{"compound": "NaLiCl2", "space_group": "I-42d, No. 122", "method": "r2SCAN", "cell volume V [Å³]": 389.3, "number of atoms in the cell": 16}
{"compound": "P2S3", "space_group": "Pmn2_1, No. 31", "method": "PET-MAD-S 1.6+D3(BJ) (machine-learned potential)", "unit cell volume [Å³]": 247.0, "number of atoms in the cell": 10}
{"compound": "FeB-type HfSi", "space_group": "Pnma", "method": "PET-OMat-S (machine-learned potential)", "conventional cell volume (8 atoms) [Å³]": 137.4}
{"compound": "Pb2MgS3", "space_group": "P-3m1", "method": "LDA", "volume of the unit cell [Å³]": 133.5, "number of formula units Z": 1}
{"compound": "Sr", "space_group": "C2/m, No. 12", "method": "PBEsol", "unit cell volume [Å³]": 312.4, "number of atoms in the cell": 6}
{"compound": "Mg2AlNO2", "space_group": "Cmc21", "method": "MS1", "conventional cell volume (Z = 4) [Å³]": 275.3, "volume per atom [Å³]": 11.47}
{"compound": "GaSbTe", "space_group": "Pnma", "method": "r2SCAN", "unit-cell volume (12 atoms) [Å³]": 377.6, "volume per atom [Å³]": 31.47}
{"compound": "VNi2Ga", "space_group": "I4/mmm", "method": "PET-OMat-S (machine-learned potential)", "remark": "doubtful: it relaxed to a cell whose proportions differ from the given one's by over 8%", "cell volume V [Å³]": 97.09, "number of atoms in the cell": 8}
{"compound": "CsNO3", "space_group": "P31", "method": "PBE", "volume of the unit cell (45 atoms) [Å³]": 860.8}
{"compound": "Ni4Si", "space_group": "I4/m", "method": "r2SCAN", "volume of the conventional unit cell (10 atoms) [Å³]": 104.2}
{"compound": "MgPo", "space_group": "F-43m, No. 216", "method": "HSE06+D3", "unit cell volume [Å³]": 278.8, "number of formula units Z": 4}
{"compound": "BaPdAu2", "space_group": "R-3m", "method": "r2SCAN", "cell volume (hexagonal axes) [Å³]": 307.2, "number of atoms in the cell": 12}
{"compound": "V2MoS6", "space_group": "C2/m, No. 12", "method": "rVV10", "unit cell volume [Å³]": 327.9, "number of atoms in the cell": 18, "volume per atom [Å³]": 18.22}
{"compound": "K2Pd(CN)4", "space_group": "I41/amd", "method": "HSE06", "unit cell volume [Å³]": 858.9, "number of atoms in the cell": 44}
{"compound": "Rb3SrPu2O9", "space_group": "Cm, No. 8", "method": "r²SCAN+U", "cell volume V [Å³]": 504.6, "number of atoms in the cell": 30}
{"compound": "LiBe2F5", "space_group": "C2/c, No. 15", "method": "r²SCAN+rVV10", "unit cell volume (32 atoms) [Å³]": 347.2}
{"compound": "Ni12AlGeSi2", "space_group": "I4/mmm, No. 139", "method": "SevenNet-0 (machine-learned potential)", "cell volume (32 atoms) [Å³]": 351.6}
{"compound": "Sr4Sc4In3Ga", "space_group": "I4mm, No. 107", "method": "r2SCAN", "cell volume [Å³]": 755.9, "number of formula units Z": 2, "volume per atom [Å³]": 31.50}
{"compound": "hcp Mg", "method": "LDA", "cell volume V [Å³]": 43.22, "number of atoms in the cell": 2}
{"compound": "Pb2MgS2Se", "space_group": "P-3m1, No. 164", "method": "PET-OMAD-S (machine-learned potential)", "conventional cell volume (Z = 1) [Å³]": 141.9, "volume per atom [Å³]": 23.66}
{"compound": "Cd5PbS6", "space_group": "Cm, No. 8", "method": "PET-OMat-S (machine-learned potential)", "unit cell volume (24 atoms) [Å³]": 663.8}
{"compound": "Bi2Si2O7", "space_group": "C2/m, No. 12", "method": "r2SCAN", "volume of the conventional unit cell (Z = 2) [Å³]": 305.3}
{"compound": "ZrTi2VN4", "space_group": "R3m, No. 160", "method": "PBEsol", "unit-cell volume (hexagonal axes, Z = 3) [Å³]": 232.5}
{"compound": "CsMgBeCl5", "space_group": "P1, No. 1", "method": "HSE06", "unit cell volume (Z = 1) [Å³]": 246.4}
{"compound": "luzonite-type InGa3As4", "method": "r²SCAN+rVV10", "unit cell volume [Å³]": 190.8, "number of formula units Z": 1}
{"compound": "CrCo4Ga3", "space_group": "Pmmm, No. 47", "method": "PBEsol", "conventional cell volume [Å³]": 92.17, "number of formula units Z": 1, "volume per atom [Å³]": 11.52}
{"compound": "Sc2ZrAl", "space_group": "P4/mmm, No. 123", "method": "r2SCAN", "unit cell volume (Z = 1) [Å³]": 85.24}
{"compound": "Fe4Ni", "space_group": "C2/m", "method": "MEAM (force field)", "volume of the conventional unit cell [Å³]": 116.6, "number of atoms in the cell": 10, "volume per atom [Å³]": 11.66}
{"compound": "GdSiBr", "space_group": "P-3m1, No. 164", "method": "r²SCAN+rVV10", "volume of the unit cell [Å³]": 149.5, "number of atoms in the cell": 6}
{"compound": "MgHg3Se4", "space_group": "Pm", "method": "SevenNet-0+D3(BJ) (machine-learned potential)", "unit cell volume (8 atoms) [Å³]": 229.5, "volume per atom [Å³]": 28.69}
{"compound": "LaRuGeSi2", "space_group": "Fmm2, No. 42", "method": "PBEsol", "volume of the conventional unit cell [Å³]": 365.5, "number of formula units Z": 4, "volume per atom [Å³]": 18.27}
{"compound": "GeSi7", "space_group": "Pmm2, No. 25", "method": "r2SCAN", "unit cell volume (8 atoms) [Å³]": 163.6}